Q: What does r2SCAN give for NZr2 in P42/mnm, no. 136?
A: The D(EF) is 0.43 per eV per atom.

Task: estimate the r2SCAN result for Sr2Pd3AgGe4 in P-4m2.
Answer: D(EF) 0.46 per eV per atom

Q: What does r2SCAN give for CuMn4Pd5 in Pmmm, no. 47?
A: The D(EF) is 0.17 per eV per atom.

Q: What does r2SCAN give for MgPt2RhY3Zn2 in Amm2, no. 38?
A: The D(EF) is 0.51 per eV per atom.